DFT results

Task: estimate the r2SCAN+U result for La2NiO4(001) (#64) (half a plane of O termination above O).
Answer: computed Eg(surface) 2.47 eV

Q: What does HSE06 give for RbCuPa2S5 (#140)?
A: The computed Eg (direct) is 0.60 eV.

Task: estimate the r2SCAN result for BaMg2Zn (#160).
Answer: D(EF) 0.62 per eV per atom

Q: What does r2SCAN with HSE06 band edges give for an interstitial As atom (As_i) in ferroelectric LiTaO3 (under the most favorable growth conditions for the defect)?
A: The formation energy at the VBM for charge state -2 is 15.34 eV and the formation energy at the VBM for charge state -3 is 19.32 eV.

Q: What does r2SCAN with spin–orbit coupling give for hole transport in AgCuHgSnTe4 (#82) (remark: The undoped crystal's own electrons and holes change the coefficient by 10 μV/K or more up to 10²⁰ per cm³ at 300 K, up to 10²⁰ at 600 K and up to 10²⁰ at 900 K, and the second set's often at heavier doping and lower temperature too. Those values, of which some even have their sign reversed, hang on the overlap, and on giving electrons and holes the same relaxation time. r2SCAN can close a real gap. HSE06 gives these bands a gap of 0.11 eV)?
A: The maximum S²σ/τ at 900 K for abs(S) ≥ 100 μV/K is 29 ×10¹⁰ W/(m K² s).

Task: estimate the r2SCAN+U result for Sr2FeAsO6 (Fm-3m) (at 300 K).
Answer: lattice thermal conductivity 6.5 W/m·K, isotope-pure lattice thermal conductivity (LTC) 6.6 W/m·K, κL at 100 nm grain size 5.6 W/m·K, lattice contribution to the thermal diffusivity 2.3 mm²/s, heat capacity at constant volume (Cv) 2.89 MJ/(m³ K) and heat-capacity-weighted anharmonic phonon linewidth as a percentage of frequency 2.6

Task: estimate the LDA result for LaPtGe3 (#107).
Answer: volume 19.4 A^3/atom

Q: What does GFN1-xTB (tight binding) give for WMo2S2Se4 (#8) (+2.4% strain along [010], no Poisson relaxation)?
A: The strain energy is 4.893 meV/atom and the uniaxial normal stress (compression negative) is 3.396 GPa.

Task: estimate the r2SCAN result for La2Pd3Ag (#62).
Answer: average QTAIM charge of La 1.50 e, average QTAIM charge of Pd -0.88 e and average QTAIM charge of Ag -0.35 e

Task: estimate the r2SCAN with HSE06 band edges result for N on S's site in SrCuScSe2S (Cmcm) (in the growth that favours it most).
Answer: formation energy at the VBM for charge state 0 3.00 eV and formation energy at the VBM for charge state -1 3.02 eV

Q: What does r2SCAN give for PON (#9)?
A: The hole effective mass at 24° from the normal to the ab plane is 1.2 m_e, the mh* along b is 3.6 m_e and the hole mass 4° off [10−1] is 11 m_e.

Task: estimate the r2SCAN result for NbGe3 (#63).
Answer: volumetric mass density 7.46 g/cm³, ΔE vs. competing phases 274 meV/atom, cohesive energy Ec 4.49 eV per atom and DOS at EF 0.47 per eV per atom